DFT results

compound	symmetry	system	theory	calculated bandgap [eV]
NH4TlCl4	No. 88	-	DFT-HSE06	3.72
NbSeBr	No. 160	-	DFT-HSE06	1.11
HgBeGe2As4	No. 39	-	DFT-r2SCAN	0.19
C7H4CdN4O3	No. 14	-	DFT-HSE06	4.51
Mo2HfN3	No. 182	-	DFT-HSE06	0.00
Y6Se2S3	No. 166	-	DFT-HSE06	0.00
RuVGe	No. 187	-	HSE12s	0.00
Na2CuF4	P21/c	+2.4% biaxial strain in the (010) plane, other dimensions held	DFT-HSE06	4.94
Mn5V3Ti4	No. 38	-	DFT-r2SCAN	0.00
InPt7	No. 225	on the lattice of Hg7In	LAK	0.00
CaAgF6	P-1	-	DFT-HSE06	2.20
Rb2KP	No. 225	-	PBEsol+D3	0.64
AlZn3	No. 12	+2% biaxial strain in the (010) plane, other dimensions held	DFT-HSE06	0.00
Mg6RhPt5	Cmmm	-	DFT-r2SCAN	0.00
Te2Se	P63mc	+3% uniaxial strain along [0001]	HSE06+D3	0.95
Sc2Te2O6ClF	No. 6	-	HLE17	3.90